Simulation summary

## zinc diselenite (space group Pbcn, no. 60), (010) facet, outermost layer ZnO3, subsurface 2 Se, from the bulk band edges
r2SCAN results
conduction band minimum below the vacuum level: 3.78 eV

## Cd3PbS2Te2 (space group P3m1, no. 156), on the lattice of HgCd3S2Te2
HSE12s results
calculated band gap: 1.21 eV

## barium pernitride (space group C2/c, no. 15)
r²SCAN+rVV10 results
highest magnetic moment on any atom: 0.21 Bohr magnetons
μ_0M: 0.00 T
abs((N_↑ − N_↓)/(N_↑ + N_↓)) at E_F: 0.00 %
energy gain of the FM state over the most stable alternative spin configuration: -24 meV per magnetic atom

## Ti2ScAs (space group Cmcm, no. 63), on the lattice of ScZr2As
PBEsol results
compression modulus: 56 GPa

## ZnGaPS (space group R3m), electrons
HSE06 + spin-orbit coupling results
max. power factor/τ (Seebeck magnitude ≥ 100 μV/K, T = 300 K): 9.5 ×10¹⁰ W/(m K² s)
max. power factor/τ (Seebeck magnitude ≥ 100 μV/K, T = 600 K): 37 ×10¹⁰ W/(m K² s)

## kesterite-type copper magnesium tin sulfide, (112) facet
r2SCAN results
remark: may be polar
γ_surf: 0.57 J/m²

## HgHF3 (space group P2_1/c, no. 14)
r2SCAN results
number of electrons in occupied 5d states per Hg atom: 9.9
Hg 5d-band center vs. VBM (occupied states): -3.45 eV
number of electrons in occupied 1s states per H atom: 0.3
H 1s-band center vs. VBM (occupied states): -6.41 eV
number of electrons in occupied 2p states per F atom: 5.7
F 2p-band center vs. VBM (occupied states): -2.48 eV

## C2H10ClFeN6O3S2 (space group P-1, no. 2)
r²SCAN+rVV10 results
net magnetization: 0.00 Bohr magnetons per atom

## Cr3N2 (space group R-3c)
r2SCAN results
Cr 3d partial density of states at the Fermi level per eV per Cr atom: 0.50
N 2p partial density of states at the Fermi level per eV per N atom: 0.096

## Sn5Mg3 (space group Cmmm, no. 65)
r2SCAN results
average Bader volume of Mg: 7.9 Å^3
average Bader volume of Sn: 34.6 Å^3

## Bi2Ag3Cs3 (space group R-3m, no. 166)
r²SCAN+rVV10 results
number of electrons in occupied 6p states per Bi atom: 4.3
Bi 6p-band center vs. VBM (occupied states): -1.04 eV

## Ba5LaPd4 (space group C2/m)
r2SCAN results
(ρλ)_max (worst transport axis): 39.7 ×10⁻¹⁶ Ω m²